Computed values

| Crystal | Symmetry | System | Method | Result |
|---|---|---|---|---|
| CaWO4(101) covered by Pt(111) | - | - | r2SCAN+rVV10 | shortest distance across the interface 2.15 Å; interface dipole (ID) 1.72 eV |
| SrBiMn2O6 | I4mm | - | HSE | computed bandgap Eg for a single spin orientation 4.06 eV |
| Sc5Pd4Au | P4/mmm | - | r²SCAN | reflectivity at 450 nm 20 %; reflectivity at 550 nm 37 %; reflectivity at 633 nm 58 %; reflectivity at 650 nm 62 % |
| La4SnBi2 | I-42d | - | r2SCAN+rVV10 | absolute local spin moment on La including SOC 0.19 μ_B; total spin magnetization with SOC 1.77 μB per formula unit |
| Pb2ZnNiO6 | R3 | - | HSE | computed bandgap energy 0.8 eV |
| SrPdPtSi2 | I-4m2 | Pt 4f7/2 core level | HSE | binding energy below the Fermi energy 70.78 eV |
| HgCdTe2(100) [zincblende (110)]/K2PtS2(001) | - | - | r2SCAN+rVV10 with HSE06 band edges | valence-band edge of HgCdTe2 above that of K2PtS2 -0.40 eV; conduction-band edge of HgCdTe2 above that of K2PtS2 -2.37 eV |
| BaSr4Ti5O15 | P4/mmm | - | r²SCAN | E_form -3.4 eV/atom |
| Ca2YSc | P4mm | - | r²SCAN | resistivity × MFP, worst axis 64.1 ×10⁻¹⁶ Ω m²; spin polarization of the current -30 % |
| NdBi2O4I | P4/mmm | negative charge carriers (e⁻) | HSE | thermoelectric power (TEP) at 300 K with doping of 1e+18 per cubic centimetre -321 μV/K; thermoelectric power (TEP) at 300 K with doping of 1e+19 per cubic centimetre -142 μV/K; thermoelectric power (TEP) at 300 K with doping of 1e+20 per cubic centimetre -39 μV/K |
| CaMn3Cl8 | R-3m | - | r2SCAN+U+rVV10 | E_form -1.9 eV/atom |
| Hf2Ni3CuAl2 | P3m1 | under 9 GPa pressure | HSE | electronic density of states near the Fermi level (within about 0.2 eV) 0.236 states/eV per atom |